Calculated properties

Nb1 Re2 Zr1 (P4/mmm) / HSEsol / softest optical mode frequency at q = 0 (negative if unstable): 129.9 cm^-1
Cu1 Ni2 Pb1 (I4/mmm) / LDA / softest optical mode frequency at q = 0 (negative if unstable): 122.0 cm^-1
chalcopyrite-type CuPN<sub>2</sub>, under uniaxial strain of +2.25% in the [110] direction / r²SCAN / softest optical mode frequency at q = 0 (negative if unstable): 107.8 cm^-1 / c-axis κ<sub>lat</sub> at 300 K: 12.49 W m-1 K-1
Ga1 Rh1 Sr1 (P4/nmm), (001) in-plane biaxial strain of +0.75% / HSE / softest optical mode frequency at q = 0 (negative if unstable): 91.42 cm^-1
ordered K<sub>0.2</sub>Na<sub>0.8</sub>Br (R-3m), in the KNa<sub>4</sub>Cl<sub>5</sub> lattice / HSE / softest optical mode frequency at q = 0 (negative if unstable): 51.89 cm^-1
Ag2 La1 Sb2 Sr1 (P-3m1) / PET-MAD-S 1.6 (machine-learned potential) / softest optical mode frequency at q = 0 (negative if unstable): 40.33 cm^-1
ordered Zn<sub>0.2</sub>Hg<sub>0.8</sub>Se<sub>0.4</sub>Te<sub>0.6</sub> (I-4m2) / LDA / softest optical mode frequency at q = 0 (negative if unstable): 22.95 cm^-1
magnesium cyanamide (R-3m) / r²SCAN / softest optical mode frequency at q = 0 (negative if unstable): 261.3 cm^-1
chalcopyrite silver aluminum sulfide / GGA-PBEsol / softest optical mode frequency at q = 0 (negative if unstable): 34.86 cm^-1 / lattice thermal conductivity at 300 K, averaged over x, y and z: 1.210 W m-1 K-1 / phonon thermal conductivity perpendicular to the c-axis at 300 K: 1.240 W m-1 K-1 / c-axis κ<sub>lat</sub> at 300 K: 1.151 W m-1 K-1 / Tr(κ<sub>L</sub>)/3 at 300 K with zero isotopic mass variance: 1.215 W m-1 K-1
Co2 Ge2 Y1 (I4/mmm) / PET-OMat-S (machine-learned potential) / softest optical mode frequency at q = 0 (negative if unstable): 139.4 cm^-1
Cu3 Ti1 (I4/mmm), in the TiAl<sub>3</sub> lattice / HSE / softest optical mode frequency at q = 0 (negative if unstable): 72.73 cm^-1
Cu2 La1 Si1 (R-3m), in the LaNi<sub>2</sub>Si lattice / HISS / softest optical mode frequency at q = 0 (negative if unstable): 132.4 cm^-1
tetragonal silver indium sulfide, uniaxial strain ∥ [100]: +2%, transverse dimensions constant / HSE / softest optical mode frequency at q = 0 (negative if unstable): 40.11 cm^-1
MnP-type platinum silicide, strained +6.75% in shear between [010] and [100] / HSE / softest optical mode frequency at q = 0 (negative if unstable): 12.03 cm^-1
Ca1 Se3 Sr2 (P-3m1) / GGA-PBEsol / softest optical mode frequency at q = 0 (negative if unstable): 80.28 cm^-1 / orientationally averaged electronic relative permittivity ε<sub>r</sub>,∞: 5.566 / lattice thermal conductivity at 300 K, averaged over x, y and z: 7.752 W m-1 K-1 / phonon thermal conductivity perpendicular to the c-axis at 300 K: 7.756 W m-1 K-1 / c-axis κ<sub>lat</sub> at 300 K: 7.744 W m-1 K-1 / Tr(κ<sub>L</sub>)/3 at 300 K with zero isotopic mass variance: 8.116 W m-1 K-1
ordered Cd<sub>0.25</sub>Hg<sub>0.25</sub>Zn<sub>0.5</sub>S (I-4), in the CdHgZn<sub>2</sub>Se<sub>4</sub> lattice / HSE / softest optical mode frequency at q = 0 (negative if unstable): 42.96 cm^-1
Mg3Pt2Au (P4/mmm), +1.5% biaxial strain in the (110) plane, other dimensions held / HSE / softest optical mode frequency at q = 0 (negative if unstable): 52.89 cm^-1
tetradymite-type Bi<sub>2</sub>Te<sub>2</sub>Se, under uniaxial strain of -3% in the [1-100] direction / rVV10 / softest optical mode frequency at q = 0 (negative if unstable): 36.38 cm^-1
potassium aluminate (P-3m1) / GGA-PBEsol / softest optical mode frequency at q = 0 (negative if unstable): 108.7 cm^-1 / lattice thermal conductivity at 300 K, averaged over x, y and z: 15.45 W m-1 K-1 / phonon thermal conductivity perpendicular to the c-axis at 300 K: 17.17 W m-1 K-1 / c-axis κ<sub>lat</sub> at 300 K: 12.01 W m-1 K-1 / Tr(κ<sub>L</sub>)/3 at 300 K with zero isotopic mass variance: 15.55 W m-1 K-1
Cr2 Mn1 (Cmcm), (010) in-plane biaxial strain of -0.8% / MEAM (force field) / softest optical mode frequency at q = 0 (negative if unstable): 98.94 cm^-1
Cl5 K2 O1 W1 (I4mm) / r²SCAN / softest optical mode frequency at q = 0 (negative if unstable): -44.07 cm^-1
I2 Lu2 Pb1 (R-3m) / r2SCAN+D3(BJ) / softest optical mode frequency at q = 0 (negative if unstable): 55.87 cm^-1
Ag1 Cu3 O2 (P2), in the InCu<sub>3</sub>O<sub>2</sub> lattice / MACE-MPA-0+D3(BJ) (machine-learned potential) (remark: doubtful: it relaxed to a cell whose proportions differ from the given one's by over 8%) / softest optical mode frequency at q = 0 (negative if unstable): 34.72 cm^-1
N1 Os2 (P6<sub>3</sub>/mmc) / GGA-PBEsol / softest optical mode frequency at q = 0 (negative if unstable): 28.12 cm^-1
Ge1 Hf1 Mo1 (Pnma) / SevenNet-0 (machine-learned potential) / softest optical mode frequency at q = 0 (negative if unstable): 59.38 cm^-1
Ti2N (P-3m1), on the lattice of Hf2N / HSE12s / softest optical mode frequency at q = 0 (negative if unstable): 188.8 cm^-1
ordered Ir<sub>2</sub>Ge<sub>0.5</sub>Si<sub>0.5</sub> (P4/mmm), in the Ni<sub>4</sub>GeSi lattice / MACE-MPA-0 (machine-learned potential) (remark: doubtful: it relaxed to a cell whose proportions differ from the given one's by over 8%) / softest optical mode frequency at q = 0 (negative if unstable): 130.4 cm^-1
Ta2Mo (P-3m1) / GGA-PBEsol / softest optical mode frequency at q = 0 (negative if unstable): 123.0 cm^-1 / phonon contribution to the basal-plane electrical resistivity at 300 K: 12.44 micro-ohm cm / phonon-limited resistivity along the c axis at 300 K: 13.81 micro-ohm cm / EPC constant λ: 0.599 / electron mean free path λ (300 K): 5.587 nm
CaHfNbIr2 (I-4m2) / PET-OMat-S (machine-learned potential) / softest optical mode frequency at q = 0 (negative if unstable): 109.2 cm^-1
Cu1 O4 Sr2 (I4/mmm), pressure: 8 GPa / PET-MAD-S 1.6 (machine-learned potential) / softest optical mode frequency at q = 0 (negative if unstable): 142.3 cm^-1
KAg3HfSe4 (P-43m) / GGA-PBEsol / softest optical mode frequency at q = 0 (negative if unstable): 38.83 cm^-1 / orientationally averaged electronic relative permittivity ε<sub>r</sub>,∞: 5.425 / polarization-averaged long-wavelength refractive index: 2.329 / n<sub>e</sub> − n<sub>o</sub>: 0.000
C4 Nb1 Si1 V2 (P3m1) / HSE / softest optical mode frequency at q = 0 (negative if unstable): 92.11 cm^-1